First-principles data

Cu0.746Au0.254 (space group #225), random alloy; DFT-r2SCAN; energy of mixing -2.5 meV/atom; regular solution parameter Ω -0.013 eV per shared site; volumetric mass density 12.32 g/cm3; excess volume relative to Vegard's law 2.4 %
Ni0.25Mg0.75O (space group Fm-3m), random alloy; r²SCAN+U; energy of mixing -6.3 meV/atom; regular solution parameter Ω -0.067 eV per shared site; volumetric mass density 4.39 g/cm3; excess volume relative to Vegard's law -0.1 %
LaCu1.5Rh0.5Si2 (space group I4/mmm), random alloy; DFT-r2SCAN; energy of mixing 21.6 meV/atom; regular solution parameter Ω 0.288 eV per shared site; volumetric mass density 6.60 g/cm3; excess volume relative to Vegard's law 0.2 %
Sb1.875Y0.125S3 (space group #62), random alloy; r²SCAN+rVV10; energy of mixing 6.9 meV/atom; regular solution parameter Ω 0.293 eV per shared site; volumetric mass density 4.56 g/cm3; excess volume relative to Vegard's law -0.2 %
Cd0.5Zn0.5SnAs2 (space group #122), random alloy; r²SCAN+rVV10; energy of mixing 5.8 meV/atom; regular solution parameter Ω 0.093 eV per shared site; volumetric mass density 5.61 g/cm3; excess volume relative to Vegard's law 0.0 %
V3Si0.75Ir0.25 (space group Pm-3n), random alloy; DFT-r2SCAN; energy of mixing 0.2 meV/atom; regular solution parameter Ω 0.004 eV per shared site; spin magnetisation per atom 0.00 μB/atom; volumetric mass density 7.12 g/cm3; excess volume relative to Vegard's law -0.1 %
Zr5Si2.25Ga0.75 (space group #193), random alloy; DFT-r2SCAN; energy of mixing -5.5 meV/atom; regular solution parameter Ω -0.078 eV per shared site; spin magnetisation per atom 0.00 μB/atom; volumetric mass density 6.07 g/cm3; excess volume relative to Vegard's law -0.1 %
Co0.75Cr0.25Si (space group #198), random alloy; DFT-r2SCAN; energy of mixing 45.4 meV/atom; regular solution parameter Ω 0.484 eV per shared site; spin magnetisation per atom 0.07 μB/atom; volumetric mass density 6.43 g/cm3; excess volume relative to Vegard's law 0.5 %
Mo3Se3Te (space group R-3), random alloy; DFT-r2SCAN; energy of mixing 9.5 meV/atom; regular solution parameter Ω 0.088 eV per shared site; volumetric mass density 6.65 g/cm3; excess volume relative to Vegard's law 0.3 %
Mg0.886Zn0.114Te (space group P63mc), random alloy; r²SCAN+rVV10; energy of mixing 6.1 meV/atom; regular solution parameter Ω 0.121 eV per shared site; volumetric mass density 3.97 g/cm3; excess volume relative to Vegard's law 0.0 %
V0.75Sn0.25O2 (space group #51), random alloy; r²SCAN+U (remark: The cell didn't keep the structure that is given, since the atoms of one kind of site moved 0.18 Å together, so its values are those of a distorted form); energy of mixing 23.9 meV/atom; regular solution parameter Ω 0.382 eV per shared site; spin magnetisation per atom 0.25 μB/atom; volumetric mass density 5.30 g/cm3; excess volume relative to Vegard's law 0.3 %
Sr1.5Ba1.5V2O8 (space group #166), random alloy; DFT-r2SCAN; energy of mixing 8.6 meV/atom; regular solution parameter Ω 0.149 eV per shared site; volumetric mass density 4.83 g/cm3; excess volume relative to Vegard's law 0.3 %
Ba0.65Ca0.35MoO4 (space group #88), random alloy; DFT-r2SCAN; energy of mixing 21.3 meV/atom; regular solution parameter Ω 0.561 eV per shared site; volumetric mass density 4.73 g/cm3; excess volume relative to Vegard's law 0.3 %
V1.5Ti1.5O5 (space group #15), random alloy; r²SCAN+U; energy of mixing -47.3 meV/atom; regular solution parameter Ω -0.505 eV per shared site; spin magnetisation per atom 0.44 μB/atom; volumetric mass density 4.47 g/cm3; excess volume relative to Vegard's law 0.0 %
W0.25Au0.75 (space group #229), random alloy; DFT-r2SCAN (remark: The cell didn't keep the structure that is given, since its atoms lie 0.45 Å (rms) from their sites and it was strained by 13%, so its values are those of a distorted form); energy of mixing 280.7 meV/atom; regular solution parameter Ω 1.497 eV per shared site; volumetric mass density 18.81 g/cm3; excess volume relative to Vegard's law 1.7 %
Zn0.733Pd0.267S (space group F-43m), random alloy; DFT-r2SCAN; energy of mixing 47.6 meV/atom; regular solution parameter Ω 0.487 eV per shared site; spin magnetisation per atom 0.04 μB/atom; volumetric mass density 4.67 g/cm3; excess volume relative to Vegard's law -1.4 %
Sr0.25Y0.75PtSn (space group #62), random alloy; DFT-r2SCAN; energy of mixing 13.9 meV/atom; regular solution parameter Ω 0.222 eV per shared site; volumetric mass density 9.92 g/cm3; excess volume relative to Vegard's law -0.1 %
LaLu0.75Rh0.25O3 (space group #62), random alloy; DFT-r2SCAN; energy of mixing 10.9 meV/atom; regular solution parameter Ω 0.292 eV per shared site; volumetric mass density 8.12 g/cm3; excess volume relative to Vegard's law -0.2 %